First-principles data

| Compound | Symmetry | Method | Coherence fraction κC/κL at 300 K (HSE06, BTE) [%] | Mean relative phonon linewidth at 300 K (HSE06) [%] |
|---|---|---|---|---|
| AgSe6Br2 | P-1, triclinic | Boltzmann equation in the hybrid HSE06+D3 | 12.61 | 3.2 |